Computed values

At the r2SCAN+rVV10 level, K$_6$OBr$_2$Cl$_2$ [C2/m] shows a convex hull distance ΔE$_{hull}$ of 42 meV per atom, a cohesion energy of 3.11 eV per atom and a density of 2.21 g/cc.

At the r2SCAN+U level, MgCo$_2$F$_6$ [R3] shows a convex hull distance ΔE$_{hull}$ of 90 meV per atom and a density of 3.87 g/cc.

According to r2SCAN+rVV10, Zn$_2$(O$_2$)F$_4$ [C2/m] has a convex hull distance ΔE$_{hull}$ of 92 meV per atom, a cohesion energy of 3.47 eV per atom and a density of 3.28 g/cc.

At the r2SCAN+rVV10 level, CsAgZrS$_3$ [P2$_1$/m] shows a convex hull distance ΔE$_{hull}$ of 0.0 meV per atom, a cohesion energy of 4.61 eV per atom and a density of 4.62 g/cc.